{"formula": "CaV3O8", "sg": "P2_1/m", "xc": "r2SCAN", "ρ [g cm⁻³]": 3.55, "formation energy ΔEcp relative to the most competing phases [meV per atom]": 15, "energy of cohesion [eV atom⁻¹]": 5.99}
{"formula": "WS4", "sg": "Ama2", "xc": "r2SCAN+rVV10", "ρ [g cm⁻³]": 3.53, "formation energy ΔEcp relative to the most competing phases [meV per atom]": 463, "energy of cohesion [eV atom⁻¹]": 4.23}